{"compound": "YbSiO3", "space_group": "Pm-3m", "method": "r2SCAN", "electrons per atom (filled shells, O 2p)": 4.6, "band centre from the Fermi level (filled shells, O 2p) [eV]": -7.87}
{"compound": "La5Pd2Au2", "space_group": "#64", "method": "r2SCAN", "electrons per atom (filled shells, Au 5d)": 9.5, "band centre from the Fermi level (filled shells, Au 5d) [eV]": -5.07}
{"compound": "NaInCr2O8·2H2O", "space_group": "#12", "method": "r2SCAN", "electrons per atom (filled shells, O 2p)": 4.8, "band centre from the valence band top (filled shells, O 2p) [eV]": -2.19, "electrons per atom (filled shells, H 1s)": 0.3, "band centre from the valence band top (filled shells, H 1s) [eV]": -7.14}
{"compound": "La2Rh2Al", "space_group": "Cmce", "method": "r2SCAN", "electrons per atom (filled shells, La 5d)": 2.1, "band centre from the Fermi level (filled shells, La 5d) [eV]": -2.29, "electrons per atom (filled shells, La 4f)": 0.2, "band centre from the Fermi level (filled shells, La 4f) [eV]": -2.03, "electrons per atom (filled shells, Rh 4d)": 8.4, "band centre from the Fermi level (filled shells, Rh 4d) [eV]": -2.64}
{"compound": "C10H18N4O2", "space_group": "#18", "method": "r2SCAN+rVV10", "electrons per atom (filled shells, N 2p)": 3.7, "band centre from the valence band top (filled shells, N 2p) [eV]": -4.94}
{"compound": "InTi4Se8", "space_group": "#216", "method": "r2SCAN", "electrons per atom (filled shells, In 5s)": 1.0, "band centre from the valence band top (filled shells, In 5s) [eV]": -6.93, "electrons per atom (filled shells, In 5p)": 1.5, "electrons per atom (filled shells, Ti 3d)": 2.7, "band centre from the valence band top (filled shells, Ti 3d) [eV]": -2.51, "electrons per atom (filled shells, Se 4p)": 4.6}
{"compound": "RbHgInBr4", "space_group": "#12", "method": "r2SCAN+rVV10", "electrons per atom (filled shells, In 5p)": 1.5, "electrons per atom (filled shells, Br 4p)": 5.4, "band centre from the valence band top (filled shells, Br 4p) [eV]": -2.74}
{"compound": "Ba3Fe2NbO9", "space_group": "#164", "method": "r2SCAN+U", "electrons per atom (filled shells, Ba 5p)": 5.9, "band centre from the Fermi level (filled shells, Ba 5p) [eV]": -10.74, "electrons per atom (filled shells, Fe 3d)": 5.6, "band centre from the Fermi level (filled shells, Fe 3d) [eV]": -6.31, "electrons per atom (filled shells, Nb 4d)": 2.6, "band centre from the Fermi level (filled shells, Nb 4d) [eV]": -4.12}